Calculated properties

Within r2SCAN meta-GGA, Zr6In2Al (space group P-62m, no. 189) is found to have a real part of the dielectric constant at a wavelength of 633 nm of -3.3 and an imaginary permittivity ε″ at 633 nm of 18.
Within r2SCAN meta-GGA, CaLa3Pd12 (space group P4/mmm) is found to have a real part of the dielectric constant at a wavelength of 633 nm of 17 and an imaginary permittivity ε″ at 633 nm of 17.
Sr2AuIn (space group P2_1/m, no. 11) was studied in r2SCAN meta-GGA, where its real part of the dielectric constant at a wavelength of 633 nm equals -8.6 and its imaginary permittivity ε″ at 633 nm equals 8.5.
Within r2SCAN meta-GGA, Sc3RuSi3 (space group C2/m, no. 12) is found to have a real part of the dielectric constant at a wavelength of 633 nm of 6.2 and an imaginary permittivity ε″ at 633 nm of 14.
Sc2CuAg (space group P4/mmm, no. 123) was studied in r2SCAN meta-GGA, where its real part of the dielectric constant at a wavelength of 633 nm equals -2.4 and its imaginary permittivity ε″ at 633 nm equals 6.7.
HfCu2Au (space group Pmmn, no. 59) was studied in r2SCAN meta-GGA, where its real part of the dielectric constant at a wavelength of 633 nm equals 5.2 and its imaginary permittivity ε″ at 633 nm equals 16.
TiCrC (space group P-62m) was studied in r2SCAN meta-GGA, where its real part of the dielectric constant at a wavelength of 633 nm equals 12 and its imaginary permittivity ε″ at 633 nm equals 31.
Within r2SCAN meta-GGA, ScCoCu (space group Imma, no. 74) is found to have a real part of the dielectric constant at a wavelength of 633 nm of -2.8 and an imaginary permittivity ε″ at 633 nm of 23.
Ca3In2Si4 (space group C2/m, no. 12) was studied in r2SCAN meta-GGA, where its real part of the dielectric constant at a wavelength of 633 nm equals 10 and its imaginary permittivity ε″ at 633 nm equals 25.
Nd3Cu4Sn4 (space group Immm, no. 71) was studied in r2SCAN meta-GGA, where its real part of the dielectric constant at a wavelength of 633 nm equals 7.6 and its imaginary permittivity ε″ at 633 nm equals 18.
Within r2SCAN meta-GGA, Hf3SiC (space group Cmcm, no. 63) is found to have a real part of the dielectric constant at a wavelength of 633 nm of 4.6 and an imaginary permittivity ε″ at 633 nm of 14.
DyCr2Ge2 (space group I4/mmm, no. 139) was studied in r2SCAN meta-GGA, where its real part of the dielectric constant at a wavelength of 633 nm equals 15 and its imaginary permittivity ε″ at 633 nm equals 22.
YSc2Cu4Ge2Si2 (space group Immm, no. 71) was studied in r2SCAN meta-GGA, where its real part of the dielectric constant at a wavelength of 633 nm equals 11 and its imaginary permittivity ε″ at 633 nm equals 21.
Within r2SCAN meta-GGA, Ni2Rh4Sn2B (space group I4/mmm, no. 139) is found to have a real part of the dielectric constant at a wavelength of 633 nm of -6.0 and an imaginary permittivity ε″ at 633 nm of 24.
NiAs-type IrSn was studied in r2SCAN meta-GGA, where its real part of the dielectric constant at a wavelength of 633 nm equals -8.6 and its imaginary permittivity ε″ at 633 nm equals 17.
Within r2SCAN meta-GGA, Y3Mg3IrCuGa (space group P-6, no. 174) is found to have a real part of the dielectric constant at a wavelength of 633 nm of -3.8 and an imaginary permittivity ε″ at 633 nm of 22.
Y8Sn3BiTe4 (space group R-3m, no. 166) was studied in r²SCAN+rVV10, where its real part of the dielectric constant at a wavelength of 633 nm equals 6.5 and its imaginary permittivity ε″ at 633 nm equals 12.
BaPdPt2In4 (space group R-3m, no. 166) was studied in r2SCAN meta-GGA, where its real part of the dielectric constant at a wavelength of 633 nm equals -9.1 and its imaginary permittivity ε″ at 633 nm equals 11.
Within r2SCAN meta-GGA, Zr2PdN (space group Cmcm) is found to have a real part of the dielectric constant at a wavelength of 633 nm of -0.51 and an imaginary permittivity ε″ at 633 nm of 22.
Within r2SCAN meta-GGA, Sr3AlTi2O9 (space group P-3m1, no. 164) is found to have a real part of the dielectric constant at a wavelength of 633 nm of 3.7 and an imaginary permittivity ε″ at 633 nm of 0.07.
Within r2SCAN meta-GGA, CaRu2Si2 (space group Fddd, no. 70) is found to have a real part of the dielectric constant at a wavelength of 633 nm of 3.0 and an imaginary permittivity ε″ at 633 nm of 13.
PdCuZn (space group I4mm, no. 107) was studied in r2SCAN meta-GGA, where its real part of the dielectric constant at a wavelength of 633 nm equals -9.4 and its imaginary permittivity ε″ at 633 nm equals 11.
Ca2Pd4CuAs3 (space group P-4m2, no. 115) was studied in r2SCAN meta-GGA, where its real part of the dielectric constant at a wavelength of 633 nm equals -3.1 and its imaginary permittivity ε″ at 633 nm equals 13.
Within r2SCAN meta-GGA, Hf6RhSb2 (space group P-62m, no. 189) is found to have a real part of the dielectric constant at a wavelength of 633 nm of -1.4 and an imaginary permittivity ε″ at 633 nm of 22.